Simulation summary

Formula & Symmetry & Functional & Result \\
\hline
triclinic NaZn(OH)3·3H2O & P-1 & r2SCAN+rVV10 & energy above hull 8 meV/atom; cohesive energy 3.63 eV/atom; density 2.27 g/cm³ \\
orthorhombic Au1 Ba1 Ga2 In1 & Imm2 & r²SCAN & volume 24.3 Å³/atom \\